CsNa2As in R-3m by PBEsol+D3 -> E − E(Pmmn) 24.03 meV/atom